Computed values

r2SCAN gives tetragonal PtNi<sub>2</sub>Ta<sub>2</sub> in I4/mmm, #139 a unit cell volume (Z = 2) of 145.2 Å³.

GAM predicts that orthorhombic PtMgO<sub>3</sub> in Cmcm, #63 has a unit cell volume of 213.1 Å³ and a number of atoms in the cell of 20.

r2SCAN predicts that trigonal Cd<sub>12</sub>S<sub>9</sub>Te<sub>2</sub>Se in P31m, #157 has a unit cell volume (Z = 1) of 653.3 Å³.

r2SCAN+rVV10 gives monoclinic Li<sub>3</sub>B<sub>2</sub>Cl<sub>9</sub> in P2<sub>1</sub>, #4 a cell volume of 664.4 Å³ and a number of atoms in the cell of 28.

r2SCAN gives monoclinic UMgSrO<sub>5</sub> in C2/c, #15 a cell volume V (Z = 4) of 499.2 Å³.

r2SCAN predicts that orthorhombic Y<sub>6</sub>AsS<sub>4</sub> in Cmcm, #63 has a volume of the conventional unit cell (44 atoms) of 991.7 Å³.

r2SCAN gives monoclinic BaSiB<sub>2</sub>O<sub>6</sub> in P2<sub>1</sub>/c, #14 a unit cell volume (Z = 4) of 456.8 Å³.

r2SCAN+rVV10 predicts that orthorhombic SnCuLa<sub>2</sub>Se<sub>5</sub> in Cmc2<sub>1</sub>, #36 has a unit cell volume of 883.8 Å³ and a number of formula units Z of 4.